Simulation summary

## Cd$_2$As$_3$I (No. 15)
PBE results
unit-cell volume (24 atoms): 674.4 Å³

## Hg$_4$Se$_3$Te (No. 160)
Stillinger-Weber (force field) results
unit-cell volume (hexagonal axes): 707.1 Å³
number of formula units Z: 3

## Hf2N2O (Cmc21)
PBE results
unit-cell volume: 406.4 Å³
number of formula units Z: 4

## Mn$_2$C (No. 140)
PBEsol results
unit-cell volume (Z = 4): 99.33 Å³

## SnGe2SiSe8 (P2)
PET-OMat-S (machine-learned potential) results
unit-cell volume: 367.5 Å³
number of formula units Z: 1
volume per atom: 30.63 Å³

## InGaSe2 (P-6m2)
PET-OMAD-S+D3(BJ) (machine-learned potential) results
unit-cell volume: 201.2 Å³
number of formula units Z: 2

## palladium diphosphide (No. 15)
SevenNet-l3i5 (machine-learned potential) results
unit-cell volume: 205.8 Å³
number of formula units Z: 4

## InAlN$_2$ (No. 156)
PBEsol results
unit-cell volume (4 atoms): 51.61 Å³

## L21 NiRh$_2$Sn
MACE-MPA-0 (machine-learned potential) results
unit-cell volume: 235.8 Å³
number of atoms in the cell: 16

## rhombohedral bismuth iodide
HSE06+D3 results
unit-cell volume (hexagonal axes, Z = 6): 965.8 Å³

## Mg$_2$BeO$_3$ (No. 9)
HSE06 results
unit-cell volume: 238.2 Å³
number of formula units Z: 4
volume per atom: 9.924 Å³

## Ti$_6$MoWGe$_4$ (No. 12)
r2SCAN results
unit-cell volume: 371.8 Å³
number of formula units Z: 2
volume per atom: 15.49 Å³

## WVC$_2$ (No. 25)
revPBE results
unit-cell volume (Z = 1): 40.35 Å³

## La4Bi2AsTe (P2/m)
r2SCAN results
unit-cell volume (Z = 1): 274.8 Å³

## Mg$_4$SnBi (No. 12)
r2SCAN results
unit-cell volume: 328.3 Å³
number of formula units Z: 2

## osmium(III) chloride (No. 193)
r2SCAN+D3 results
unit-cell volume: 181.8 Å³
number of formula units Z: 2
volume per atom: 22.72 Å³

## iron(III) vanadate-IV
r2SCAN+U results
unit-cell volume: 119.0 Å³
number of atoms in the cell: 12
volume per atom: 9.920 Å³

## MoSn$_3$S$_8$ (No. 166)
PBE results
unit-cell volume (hexagonal axes): 865.8 Å³
number of formula units Z: 3

## Co3NiSi8 (Pm-3m)
PET-OMAD-S (machine-learned potential) results
unit-cell volume (Z = 1): 150.7 Å³

## BaSr$_3$O$_4$ (No. 38)
MACE-MPA-0 (machine-learned potential) results
unit-cell volume: 400.4 Å³
number of atoms in the cell: 16

## InSe (P41212)
PBEsol results
unit-cell volume: 570.7 Å³
number of formula units Z: 8

## Mg2FeGa3 (Cmcm)
r2SCAN results
unit-cell volume (Z = 4): 390.2 Å³

## Al2GaInO6 (R3)
MACE-MPA-0 (machine-learned potential) results
unit-cell volume (hexagonal axes): 299.2 Å³
number of atoms in the cell: 30

## RuCu (P-6m2)
r2SCAN results
unit-cell volume (Z = 1): 25.60 Å³
volume per atom: 12.80 Å³